DFT results

When Ni2SiSe4 (Fd-3m, #227) is calculated with DFT-PBEsol, the cell volume V is 1032 Å³, the number of formula units Z is 8 and the volume per atom is 18.43 Å³. When Ga4Ti2La (I4/mmm, #139) is calculated with DFT (r2SCAN), the cell volume V is 260.7 Å³ and the number of formula units Z is 2. We ran DFT (r2SCAN) on Ga5Zn2Ti5 (C2/m, #12) and found that its cell volume V is 373.2 Å³, its number of atoms in the cell is 24 and its volume per atom is 15.55 Å³. When YScO3 (P63cm) is calculated with hybrid DFT (HSE06), the cell volume V (30 atoms) is 399.3 Å³. We ran r2SCAN+rVV10 on Bi2WO7 (P-1) and found that its cell volume V (40 atoms) is 559.2 Å³ and its volume per atom is 13.98 Å³. When α-Ga4GeO8 (C2/m, #12) is calculated with DFT-PBE, the cell volume V is 294.6 Å³ and the number of formula units Z is 2. We ran PET-OMAD-S (machine-learned potential) on Al2CuPt (P-3m1, #164) and found that its cell volume V is 63.78 Å³ and its number of formula units Z is 1. We ran DFT-PBE on PbCs2GeI6 (Pmc2_1, #26) and found that its cell volume V (Z = 2) is 936.8 Å³.